Computed values

At the r2SCAN level, Si substituting for Sb in KBaSb in F-43m (1 in 8) shows a cell spin magnetic moment of 1 μB. According to r2SCAN, Ti3Co4Ge4 in Immm has a largest spin magnetic moment in an atom-centered sphere of 1.00 μB and an energy difference E_non-AM − E_AM between the most stable non-altermagnetic and altermagnetic orders of -26 meV per magnetic atom. According to HSE06 + spin-orbit coupling, In2Sn3S7 in P2_1/m has a Seebeck coefficient at zero doping and 600 K with 1/τ(E) ∝ DOS(E) of -30 μV K⁻¹ and a Seebeck coefficient at zero doping and 900 K with 1/τ(E) ∝ DOS(E) of 70 μV K⁻¹. At the r2SCAN level, alpha-UOF4 shows a phonon cutoff frequency of 930 cm-1, a highest LO phonon frequency at Γ of 924 cm-1, an average phonon frequency of 270 cm-1, a Θ_D from the first moment of the phonon DOS of 518 K, a maximum phonon gap of 248 cm-1 and a zero-point energy of 50.2 meV atom⁻¹.